Simulation summary

crystal, space group, functional, result
Ca2Sc2InO2 (calcium scandium indium oxide), "I4/mmm, no. 139", r²SCAN, unit cell volume 251.3 Å³; number of formula units Z 2
Sc4SbS4, C2/m, r²SCAN, unit cell volume 391.1 Å³; number of formula units Z 2
CaIn2 intermetallic, "P63/mmc, no. 194", r²SCAN, unit cell volume (6 atoms) 161.8 Å³; volume per atom 26.96 Å³
PbHgCl4, I41/a, HSE06+D3, unit cell volume 644.4 Å³; number of atoms in the cell 24
Li4VI6F, "Cm, no. 8", r2SCAN+U+rVV10, unit cell volume (24 atoms) 700.1 Å³; volume per atom 29.17 Å³
TiB2 (titanium diboride), "R-3m, no. 166", r²SCAN, "unit cell volume (hexagonal axes, Z = 6) 168.4 Å³; volume per atom 9.357 Å³"
SiC (silicon carbide), "Pbca, no. 61", HSE06, unit cell volume 171.7 Å³; number of atoms in the cell 16; volume per atom 10.73 Å³
NaBa2Cu3S5 (sodium barium copper sulfide), "C2/m, no. 12", MS2, unit cell volume (44 atoms) 926.2 Å³
GaO (gallium monoxide), "Imm2, no. 44", r²SCAN, unit cell volume 122.4 Å³; number of formula units Z 4
ordered Si0.5Sn0.5, "Pnnm, no. 58", GGA-PBEsol, unit cell volume 213.2 Å³; number of atoms in the cell 8
NaCdInSb2, P2/m, r2SCAN+rVV10, unit cell volume 294.1 Å³; number of formula units Z 2; volume per atom 29.41 Å³
TlAl3V4O16 (thallium aluminum vanadium oxide), "R-3, no. 148", r2SCAN+rVV10, unit cell volume (hexagonal axes) 1843 Å³; number of atoms in the cell 144